| formula | space group | method | worst-axis ρ0λ [×10⁻¹⁶ Ω m²] |
|---|---|---|---|
| Mg4Au3As | R-3m | DFT-r2SCAN | 13.0 |
| InZnNi4 | C2/m | DFT-r2SCAN | 9.70 |